Calculated properties

When Ba4Bi2O in I4/mmm is calculated with HSE06+SOC, the undoped Seebeck coefficient with scattering by density of states (300 K) is -165 μV/K, the undoped Seebeck coefficient with scattering by density of states (600 K) is -108 μV/K and the undoped Seebeck coefficient with scattering by density of states (900 K) is -81 μV/K. We ran r2SCAN+SOC on Al2CS in P-4m2, #115 (remark: The undoped crystal's own electrons and holes change the coefficient by 10 μV/K or more up to 10¹⁸ per cm³ at 900 K, and the second set's often at heavier doping and lower temperature too. Those values hang on the gap, and on giving electrons and holes the same relaxation time. r2SCAN usually makes a gap too narrow. HSE06 gives these bands a gap of 1.18 eV) and found that its undoped Seebeck coefficient with scattering by density of states (600 K) is -678 μV/K and its undoped Seebeck coefficient with scattering by density of states (900 K) is -478 μV/K. We ran HSE06+SOC on SrCu2SiSe4 in I222, #23 and found that its undoped Seebeck coefficient with scattering by density of states (600 K) is -130 μV/K and its undoped Seebeck coefficient with scattering by density of states (900 K) is -97 μV/K. We ran r2SCAN+SOC on ScAlCO in R-3m, #166 (remark: The undoped crystal's own electrons and holes change the coefficient by 10 μV/K or more up to 10¹⁸ per cm³ at 600 K and up to 10¹⁹ at 900 K, and the second set's often at heavier doping and lower temperature too. Those values hang on the gap, and on giving electrons and holes the same relaxation time. r2SCAN usually makes a gap too narrow. HSE06 gives these bands a gap of 1.18 eV) and found that its undoped Seebeck coefficient with scattering by density of states (300 K) is -46 μV/K, its undoped Seebeck coefficient with scattering by density of states (600 K) is 92 μV/K and its undoped Seebeck coefficient with scattering by density of states (900 K) is 118 μV/K. When Mg3Hf2TiN6 in C2/m is calculated with HSE06+SOC, the undoped Seebeck coefficient with scattering by density of states (900 K) is -448 μV/K. When Bi2MgO6 in P4_2/mnm, #136 is calculated with HSE06+SOC, the undoped Seebeck coefficient with scattering by density of states (600 K) is -926 μV/K and the undoped Seebeck coefficient with scattering by density of states (900 K) is -618 μV/K. When Ga2SeS2 in Imm2, #44 is calculated with HSE06+SOC, the undoped Seebeck coefficient with scattering by density of states (900 K) is -903 μV/K. We ran r2SCAN+SOC on Ba2HfS4 in I4/mmm, #139 (remark: The undoped crystal's own electrons and holes change the coefficient by 10 μV/K or more up to 10¹⁸ per cm³ at 900 K, and the second set's often at heavier doping and lower temperature too. Those values hang on the gap, and on giving electrons and holes the same relaxation time. r2SCAN usually makes a gap too narrow. HSE06 gives these bands a gap of 1.62 eV) and found that its undoped Seebeck coefficient with scattering by density of states (600 K) is -988 μV/K and its undoped Seebeck coefficient with scattering by density of states (900 K) is -674 μV/K. When Y2Ti2O5S2 in I4/mmm, #139 is calculated with HSE06+SOC, the undoped Seebeck coefficient with scattering by density of states (900 K) is -222 μV/K. When Ba2ZrTiS6 in R-3m, #166 is calculated with r2SCAN+SOC (remark: The undoped crystal's own electrons and holes change the coefficient by 10 μV/K or more up to 10¹⁸ per cm³ at 300 K, up to 10¹⁹ at 600 K and up to 10²⁰ at 900 K, and the second set's often at heavier doping and lower temperature too. Those values, of which some even have their sign reversed, hang on the gap, and on giving electrons and holes the same relaxation time. r2SCAN usually makes a gap too narrow. HSE06 gives these bands a gap of 0.64 eV), the undoped Seebeck coefficient with scattering by density of states (300 K) is -290 μV/K, the undoped Seebeck coefficient with scattering by density of states (600 K) is -172 μV/K and the undoped Seebeck coefficient with scattering by density of states (900 K) is -126 μV/K. We ran r2SCAN+SOC on CdSnAsP in I2_12_12_1, #24 (remark: The undoped crystal's own electrons and holes change the coefficient by 10 μV/K or more up to 10¹⁸ per cm³ at 600 K and up to 10¹⁹ at 900 K, and the second set's often at heavier doping and lower temperature too. Those values, of which some even have their sign reversed, hang on the gap, and on giving electrons and holes the same relaxation time. r2SCAN usually makes a gap too narrow. HSE06 gives these bands a gap of 0.75 eV) and found that its undoped Seebeck coefficient with scattering by density of states (300 K) is -624 μV/K, its undoped Seebeck coefficient with scattering by density of states (600 K) is -290 μV/K and its undoped Seebeck coefficient with scattering by density of states (900 K) is -182 μV/K. When ordered In0.875Al0.125As in F-43m, #216 is calculated with r2SCAN+SOC (remark: The undoped crystal's own electrons and holes change the coefficient by 10 μV/K or more up to 10¹⁸ per cm³ at 600 K and up to 10¹⁹ at 900 K, and the second set's often at heavier doping and lower temperature too. Those values, of which some even have their sign reversed, hang on the gap, and on giving electrons and holes the same relaxation time. r2SCAN usually makes a gap too narrow. HSE06 gives these bands a gap of 0.63 eV), the undoped Seebeck coefficient with scattering by density of states (300 K) is -480 μV/K, the undoped Seebeck coefficient with scattering by density of states (600 K) is -214 μV/K and the undoped Seebeck coefficient with scattering by density of states (900 K) is -136 μV/K. When Bi2Ge3Se6 in R3m, #160 is calculated with HSE06+SOC, the undoped Seebeck coefficient with scattering by density of states (300 K) is 10 μV/K, the undoped Seebeck coefficient with scattering by density of states (600 K) is 24 μV/K and the undoped Seebeck coefficient with scattering by density of states (900 K) is 31 μV/K. We ran HSE06+SOC on BaZnSi in P6_3/mmc, #194 and found that its undoped Seebeck coefficient with scattering by density of states (300 K) is 9 μV/K, its undoped Seebeck coefficient with scattering by density of states (600 K) is 12 μV/K and its undoped Seebeck coefficient with scattering by density of states (900 K) is 12 μV/K. We ran r2SCAN+SOC on alpha-GaGeTe (remark: The undoped crystal's own electrons and holes change the coefficient by 10 μV/K or more up to 10¹⁸ per cm³ at 600 K and up to 10¹⁹ at 900 K, and the second set's often at heavier doping and lower temperature too. Those values, of which some even have their sign reversed, hang on the gap, and on giving electrons and holes the same relaxation time. r2SCAN usually makes a gap too narrow. HSE06 gives these bands a gap of 0.80 eV) and found that its undoped Seebeck coefficient with scattering by density of states (300 K) is 498 μV/K, its undoped Seebeck coefficient with scattering by density of states (600 K) is 268 μV/K and its undoped Seebeck coefficient with scattering by density of states (900 K) is 164 μV/K. When CaIr2P2 in P3_221, #154 is calculated with HSE06+SOC, the undoped Seebeck coefficient with scattering by density of states (300 K) is -110 μV/K, the undoped Seebeck coefficient with scattering by density of states (600 K) is -120 μV/K and the undoped Seebeck coefficient with scattering by density of states (900 K) is -109 μV/K. We ran HSE06+SOC on ordered In1.5Ga0.5F3 in Fmmm, #69 and found that its undoped Seebeck coefficient with scattering by density of states (900 K) is -433 μV/K. We ran r2SCAN+SOC on La5GaTe8 in I-4, #82 (remark: The undoped crystal's own electrons and holes change the coefficient by 10 μV/K or more up to 10¹⁸ per cm³ at 900 K, and the second set's often at heavier doping and lower temperature too. Those values hang on the gap, and on giving electrons and holes the same relaxation time. r2SCAN usually makes a gap too narrow. HSE06 gives these bands a gap of 1.38 eV) and found that its undoped Seebeck coefficient with scattering by density of states (600 K) is -653 μV/K and its undoped Seebeck coefficient with scattering by density of states (900 K) is -352 μV/K. When sulphotsumoite (Bi3Te2S) is calculated with HSE06+SOC, the undoped Seebeck coefficient with scattering by density of states (300 K) is 79 μV/K and the undoped Seebeck coefficient with scattering by density of states (600 K) is 42 μV/K. We ran r2SCAN+SOC on AgAsSe2 in R-3m, #166 (remark: The undoped crystal's own electrons and holes change the coefficient by 10 μV/K or more up to 10¹⁹ per cm³ at 300 K, up to 10²⁰ at 600 K and up to 10²⁰ at 900 K, and the second set's often at heavier doping and lower temperature too. Those values, of which some even have their sign reversed, hang on the gap, and on giving electrons and holes the same relaxation time. r2SCAN usually makes a gap too narrow. HSE06 gives these bands a gap of 0.36 eV) and found that its undoped Seebeck coefficient with scattering by density of states (300 K) is -131 μV/K, its undoped Seebeck coefficient with scattering by density of states (600 K) is -108 μV/K and its undoped Seebeck coefficient with scattering by density of states (900 K) is -92 μV/K. When PbSnTe2 in P4/mmm, #123 is calculated with HSE06+SOC, the undoped Seebeck coefficient with scattering by density of states (300 K) is 4 μV/K, the undoped Seebeck coefficient with scattering by density of states (600 K) is 0 μV/K and the undoped Seebeck coefficient with scattering by density of states (900 K) is -8 μV/K. When Y2Se3 in C2/m, #12 is calculated with HSE06+SOC, the undoped Seebeck coefficient with scattering by density of states (900 K) is -317 μV/K. We ran HSE06+SOC on Hf2N2S in P-3m1, #164 and found that its undoped Seebeck coefficient with scattering by density of states (900 K) is 168 μV/K. When perovskite BaZrS3 in Pnma is calculated with r2SCAN+SOC (remark: The undoped crystal's own electrons and holes change the coefficient by 10 μV/K or more up to 10¹⁸ per cm³ at 900 K, and the second set's often at heavier doping and lower temperature too. Those values hang on the gap, and on giving electrons and holes the same relaxation time. r2SCAN usually makes a gap too narrow. HSE06 gives these bands a gap of 1.75 eV), the undoped Seebeck coefficient with scattering by density of states (900 K) is -742 μV/K. When gamma-Cu3SbS3 is calculated with r2SCAN+SOC (remark: The undoped crystal's own electrons and holes change the coefficient by 10 μV/K or more up to 10¹⁸ per cm³ at 900 K, and the second set's often at heavier doping and lower temperature too. Those values hang on the gap, and on giving electrons and holes the same relaxation time. r2SCAN usually makes a gap too narrow. HSE06 gives these bands a gap of 1.93 eV), the undoped Seebeck coefficient with scattering by density of states (600 K) is -120 μV/K and the undoped Seebeck coefficient with scattering by density of states (900 K) is -254 μV/K. When half-Heusler ThPtSn is calculated with r2SCAN+SOC (remark: The undoped crystal's own electrons and holes change the coefficient by 10 μV/K or more up to 10¹⁸ per cm³ at 600 K and up to 10¹⁹ at 900 K, and the second set's often at heavier doping and lower temperature too. Those values hang on the gap, and on giving electrons and holes the same relaxation time. HSE06 gives these bands a gap of 0.95 eV), the undoped Seebeck coefficient with scattering by density of states (600 K) is 39 μV/K and the undoped Seebeck coefficient with scattering by density of states (900 K) is 75 μV/K. We ran HSE06+SOC on GeSi2As3 in C2/m and found that its undoped Seebeck coefficient with scattering by density of states (600 K) is -364 μV/K and its undoped Seebeck coefficient with scattering by density of states (900 K) is -87 μV/K. We ran r2SCAN+SOC on NaAuTe in P6_3/mmc, #194 (remark: The undoped crystal's own electrons and holes change the coefficient by 10 μV/K or more up to 10²⁰ per cm³ at 300 K, up to 10²⁰ at 600 K and up to 10²⁰ at 900 K, and the second set's often at heavier doping and lower temperature too. Those values, of which some even have their sign reversed, hang on the overlap, and on giving electrons and holes the same relaxation time. r2SCAN can close a real gap) and found that its undoped Seebeck coefficient with scattering by density of states (300 K) is -104 μV/K, its undoped Seebeck coefficient with scattering by density of states (600 K) is -93 μV/K and its undoped Seebeck coefficient with scattering by density of states (900 K) is -80 μV/K. When Na5NpO6 in C2/m, #12 is calculated with r2SCAN+SOC (remark: The undoped crystal's own electrons and holes change the coefficient by 10 μV/K or more up to 10¹⁹ per cm³ at 900 K, and the second set's often at heavier doping and lower temperature too. Those values hang on the gap, and on giving electrons and holes the same relaxation time. r2SCAN usually makes a gap too narrow. HSE06 gives these bands a gap of 2.94 eV; The holes are so heavy that they may hop rather than move in bands, which the calculation assumes), the undoped Seebeck coefficient with scattering by density of states (900 K) is 770 μV/K. When Pb2PdCl6 in P2_1/c, #14 is calculated with r2SCAN+SOC (remark: The undoped crystal's own electrons and holes change the coefficient by 10 μV/K or more up to 10¹⁸ per cm³ at 900 K, and the second set's often at heavier doping and lower temperature too. Those values hang on the gap, and on giving electrons and holes the same relaxation time. r2SCAN usually makes a gap too narrow. HSE06 gives these bands a gap of 2.83 eV), the undoped Seebeck coefficient with scattering by density of states (900 K) is 583 μV/K. We ran HSE06+SOC on MoSeS in P-6m2, #187 and found that its undoped Seebeck coefficient with scattering by density of states (600 K) is -368 μV/K and its undoped Seebeck coefficient with scattering by density of states (900 K) is -298 μV/K. We ran r2SCAN+SOC on Ag3AsO4 in R3c, #161 (remark: The undoped crystal's own electrons and holes change the coefficient by 10 μV/K or more up to 10¹⁸ per cm³ at 300 K, up to 10²⁰ at 600 K and up to 10²⁰ at 900 K, and the second set's often at heavier doping and lower temperature too. Those values, of which some even have their sign reversed, hang on the gap, and on giving electrons and holes the same relaxation time. r2SCAN usually makes a gap too narrow. HSE06 gives these bands a gap of 1.40 eV) and found that its undoped Seebeck coefficient with scattering by density of states (300 K) is -617 μV/K, its undoped Seebeck coefficient with scattering by density of states (600 K) is -310 μV/K and its undoped Seebeck coefficient with scattering by density of states (900 K) is -214 μV/K.